Calculated properties

Task: estimate the AMSET without the carriers' screening of phonons (r2SCAN's bands fitted to HSE06's, with spin-orbit coupling) result for half-Heusler ZrPdPb (temperature: 900, bands: hse06, carriers: electrons, doping: 19).
Answer: AMSET thermopower at n = 10¹⁹ cm⁻³ and T = 900 K -270 uV/K, peak n-type thermoelectric power factor S²σ at 900 K from AMSET 121.5 μW/(cm K²), peak n-type thermoelectric power factor S²σ at 900 K along the most favorable axis, from AMSET 121.5 μW/(cm K²), ratio of the maximum n-type power factor along the best axis to the worst-axis power factor at the same carrier concentration (AMSET, 900 K) 1.0 and ZT at optimal n-type doping (T = 900 K, assumed κ$_L$) 2.56